Calculated properties

CaLaAgSe3 (P21/m) by r²SCAN+rVV10 → electron density of states mass 0.68 m_e, effective density of conduction states at 300 K 1.4e+19 per cm³, distance to the next conduction band 0.41 eV, hole mass 0.97 m_e, hole density of states mass 2.9 m_e, effective density of valence states at 300 K 1.3e+20 per cm³
LaIr2O6 (P-31m) by r2SCAN → density 8.38 g/cm³, energy above competing phases 56 meV/atom, cohesive energy 5.57 eV/atom